Calculated properties

r2SCAN+U gives Cs<sub>3</sub>TlNi<sub>2</sub>F<sub>9</sub> (space group P-3m1, #164) a calculated smallest direct gap of 0.55 eV and a calculated electronic band gap E<sub>g</sub> with SOC included of 0.24 eV.
r2SCAN+rVV10 predicts that the InTe(111) (Fm-3m)/AuSn<sub>4</sub>(001) (Ccce) interface has a work of separation of 0.79 J m-2, a shortest film–substrate distance of 2.79 Å and a work function difference (film minus the substrate) of -0.15 eV.
DFT-HSE06 gives Cs<sub>3</sub>MnO<sub>3</sub> (space group P-1, #2) a high-frequency relative permittivity of 3.37, an index of refraction (n) of 1.83, an optical birefringence of 0.142, a below-gap reflectance of 0.087 and an electronic part of the polarisability (α<sub>el</sub>) of 17.4 Å³ per formula unit.
PET-OMat-S (machine-learned potential) predicts that Co<sub>2</sub>Ni<sub>3</sub>Al<sub>4</sub> (space group Pmmm, #47) has a mean atomic volume of 14.5 Å3/atom.